Computed values

With DFT-r2SCAN, we obtain for Zr3Nb3Pt2 in R32, rhombohedral (remark: doubtful) an enthalpy of mixing ΔH_mix from the Pm-3n end members Nb3Pt and Zr3Pt of -14.19 meV atom⁻¹.